At the DD-RSH-CAM level, a sulfur monovacancy (V_S) in ZnS (zinc sulfide) (P3m1) (site at 0 0 0.34, multiplicity 1, Wyckoff letter a) shows a transition level above valence band (+2/0) of 1.86 eV, a transition level below conduction band (+2/0) of 2.24 eV, a transition level above valence band (0/-1) of 3.65 eV, a transition level below conduction band (0/-1) of 0.44 eV, a transition level above valence band (-1/-2) of 3.83 eV and a transition level below conduction band (-1/-2) of 0.26 eV.
At the DFT-HSE06 level, a tellurium self-interstitial (Teᵢ) in Mg₂SeTe (P3m1) shows a transition level above valence band (+2/+1) of 0.29 eV, a transition level below conduction band (+2/+1) of 2.37 eV, a transition level above valence band (+1/0) of 0.50 eV and a transition level below conduction band (+1/0) of 2.17 eV.
At the r2SCAN with HSE06 band edges level, a barium monovacancy (V_Ba) in double perovskite Ba₂DyO₆Sb (remark: further charges may be stable; 4f levels left out) shows a transition level above valence band (-1/-2) of 0.81 eV and a transition level below conduction band (-1/-2) of 4.83 eV.
At the DFT-HSE06 level, a zinc self-interstitial (Znᵢ) in MgZn₃Se₄ (magnesium zinc selenide) (P4̄3m) (remark: further charges may be stable) shows a transition level above valence band (+2/0) of 2.22 eV and a transition level below conduction band (+2/0) of 0.42 eV.
At the DD-RSH-CAM level, hydrogen at an interstitial site (Hᵢ) in CaAl₂O₄ (calcium aluminum oxide) (P2₁/m) shows a transition level above valence band (+1/-1) of 5.35 eV and a transition level below conduction band (+1/-1) of 3.42 eV.
According to r2SCAN with HSE06 band edges, a germanium monovacancy (V_Ge) in GeMgO₆Te (P3̄1c) has a transition level above valence band (-3/-4) of 4.03 eV and a transition level below conduction band (-3/-4) of 0.70 eV.
At the r2SCAN with HSE06 band edges level, aluminum substituting for zirconium (Al_Zr) in Ba₂ZrTiO₆ (barium zirconium titanium oxide) (Fm3̄m) shows a transition level above valence band (+1/-1) of 0.98 eV and a transition level below conduction band (+1/-1) of 2.88 eV.
At the DFT-r2SCAN level, W on Hf's site in amorphous HfO2 (mean over sites) (remark: the same calculation in HSE06 failed its lab check; a learned potential made the glass) shows a transition level above valence band (+2/+1) of 2.32 eV, a transition level above valence band (+1/0) of 2.92 eV and a transition level above valence band (0/-1) of 3.66 eV.
At the DFT-HSE06 level, tin substituting for bismuth (Sn_Bi) in orthorhombic BiO₄V shows a transition level above valence band (+1/-1) of 2.30 eV and a transition level below conduction band (+1/-1) of 1.43 eV.
At the DFT-HSE06 level, lanthanum substituting for aluminum paired with calcium substituting for aluminum (La_Al–Ca_Al) in α-Al₂O₃ shows a transition level above valence band (0/-1) of 1.53 eV and a transition level below conduction band (0/-1) of 6.58 eV.
At the r2SCAN with HSE06 band edges level, a magnesium self-interstitial (Mgᵢ) in Mg₂VN₃ (magnesium vanadium nitride) (Cmc2₁) (remark: further charges may be stable) shows a transition level above valence band (+2/+1) of 2.10 eV and a transition level below conduction band (+2/+1) of 0.96 eV.
According to DFT-HSE06, a gallium monovacancy paired with zinc substituting for gallium (V_Ga–Zn_Ga) in GaN (gallium nitride) (remark: Zn_Ga–v_Ga(+1) can rearrange into a lower defect; the host may rearrange around Zn_Ga–v_Ga(+1); Zn_Ga–v_Ga(0) can rearrange into a lower defect; the host may rearrange around Zn_Ga–v_Ga(0); Zn_Ga–v_Ga can rearrange into a lower defect) has a transition level above valence band (+1/0) of 1.10 eV and a transition level below conduction band (+1/0) of 2.10 eV.
At the DFT-HSE06 level, Ga on Zn's site in AgZnGaS3 (Cm) shows a transition level above valence band (+1/0) of 1.90 eV and a transition level below conduction band (+1/0) of 0.03 eV.
At the DFT-HSE06 level, zinc substituting for lanthanum (Zn_La) in glassy O₀.₆₃₆₄La₀.₁₈₁₈Si₀.₁₈₁₈ (averaged over sites) (remark: this method failed its lab check; a learned potential made the glass; the carrier often lies away from the defect) shows a transition level above valence band (0/-1) of 1.18 eV and a transition level below conduction band (0/-1) of 4.66 eV.
According to DFT-HSE06, arsenic substituting for tin (As_Sn) in Nb₂NiRuSn₂ intermetallic (I4̄2d) (remark: further charges may be stable) has a transition level above valence band (+1/0) of 0.57 eV and a transition level below conduction band (+1/0) of 0.00 eV.
At the DFT-HSE06 level, niobium substituting for hafnium (Nb_Hf) in Hf₂N₂O (P1) (site at 0.51 0.0 0.49, multiplicity 1, Wyckoff letter a) shows a transition level above valence band (+1/0) of 2.52 eV, a transition level below conduction band (+1/0) of 0.63 eV, a transition level above valence band (0/-1) of 2.89 eV and a transition level below conduction band (0/-1) of 0.27 eV.
According to r2SCAN with HSE06 band edges, fluorine substituting for oxygen (F_O) in AgIrO₈S₂ (C2/m) (Wyckoff 4i, at 0.29 0 0.89 in direct coordinates) has a transition level above valence band (+1/-1) of 1.45 eV and a transition level below conduction band (+1/-1) of 2.18 eV.
According to DFT-HSE06, interstitial Sc in KSc2F7 (Cmmm) (remark: further charges may be stable) has a transition level above valence band (+3/+2) of 6.04 eV, a transition level below conduction band (+3/+2) of 2.30 eV, a transition level above valence band (+2/+1) of 7.89 eV and a transition level below conduction band (+2/+1) of 0.45 eV.
At the r2SCAN with HSE06 band edges level, magnesium substituting for copper (Mg_Cu) in β-CCuNS (P6₃mc) (remark: further charges may be stable) shows a transition level above valence band (+1/-1) of 1.28 eV and a transition level below conduction band (+1/-1) of 1.92 eV.
At the DFT-r2SCAN level, C on N's site next to a vacancy of B in h-BN (P63/mmc) (remark: C_N–v_B(+2) can rearrange into a lower defect; C_N–v_B(+1) can rearrange into a lower defect; C_N–v_B can rearrange into a lower defect) shows a transition level above valence band (+2/+1) of 1.67 eV.
According to r2SCAN with HSE06 band edges, a cadmium self-interstitial (Cdᵢ) in rock-salt CdS (remark: further charges may be stable) has a transition level above valence band (+2/+1) of 1.22 eV, a transition level below conduction band (+2/+1) of 0.02 eV, a transition level above valence band (+1/0) of 1.23 eV and a transition level below conduction band (+1/0) of 0.00 eV.
At the DFT-HSE06 level, Se vacancy in AgMg2AlSe4 (I-42m) shows a transition level above valence band (+2/0) of 1.16 eV, a transition level below conduction band (+2/0) of 1.75 eV, a transition level above valence band (0/-1) of 2.86 eV and a transition level below conduction band (0/-1) of 0.05 eV.
According to DFT-HSE06, lanthanum substituting for mercury (La_Hg) in Ag₄Ge₂HgS₇ (Cc) (remark: further charges may be stable) has a transition level above valence band (+1/-1) of 1.54 eV and a transition level below conduction band (+1/-1) of 0.09 eV.
At the r2SCAN+rVV10 with HSE06 band edges level, lithium substituting for zinc (Li_Zn) in CdZnTe₂ (cadmium zinc telluride) (Cm) (site at 0.49 0 0.49, multiplicity 2, Wyckoff letter a) shows a transition level above valence band (0/-1) of 0.07 eV and a transition level below conduction band (0/-1) of 1.77 eV.
According to DFT-HSE06, hafnium substituting for silicon paired with arsenic substituting for silicon (Hf_Si–As_Si) in alpha-quartz O₂Si (P3₂21) (remark: As_Si–Hf_Si(-1) has rearranged away from the named sites; the host may rearrange around As_Si–Hf_Si(-1)) has a transition level above valence band (+1/-1) of 3.91 eV and a transition level below conduction band (+1/-1) of 3.87 eV.
At the r2SCAN with HSE06 band edges level, sulfur substituting for oxygen (S_O) in C-type La₂O₃ (remark: further charges may be stable) shows a transition level above valence band (+4/+2) of 1.18 eV, a transition level below conduction band (+4/+2) of 3.74 eV, a transition level above valence band (+2/0) of 1.70 eV, a transition level below conduction band (+2/0) of 3.22 eV, a transition level above valence band (0/-1) of 4.45 eV and a transition level below conduction band (0/-1) of 0.47 eV.
According to PBE0, lithium substituting for aluminum paired with boron substituting for aluminum (Li_Al–B_Al) in AlN (aluminum nitride) has a transition level above valence band (0/-1) of 1.53 eV and a transition level above valence band (-1/-2) of 2.46 eV.
At the r2SCAN with HSE06 band edges level, hydrogen at an interstitial site (Hᵢ) in Nb₂Pd₃Se₈ (niobium palladium selenide) (Pbam) shows a transition level above valence band (+1/0) of 0.88 eV and a transition level below conduction band (+1/0) of 0.13 eV.
At the r2SCAN+rVV10 with HSE06 band edges level, Li on Cd's site in BeCdSn2As4 (I-4) shows a transition level above valence band (0/-1) of 0.02 eV and a transition level below conduction band (0/-1) of 0.81 eV.
At the DFT-HSE06 level, zirconium substituting for lanthanum (Zr_La) in La₂GaN₃ (lanthanum gallium nitride) (C2/c) (8f (0.24, 0.21, 0.85)) (remark: further charges may be stable) shows a transition level above valence band (+1/0) of 2.49 eV and a transition level below conduction band (+1/0) of 0.14 eV.
At the DFT-HSE06 level, a lutetium monovacancy (V_Lu) in LuNbO₄ (lutetium niobium oxide) (P2/c) shows a transition level above valence band (-1/-3) of 1.49 eV and a transition level below conduction band (-1/-3) of 3.48 eV.
According to r2SCAN with HSE06 band edges, a zinc monovacancy (V_Zn) in GeN₄SiZn₂ (I4̄) (2c (0, 0.5, 0.25)) has a transition level above valence band (-1/-2) of 1.77 eV and a transition level below conduction band (-1/-2) of 2.23 eV.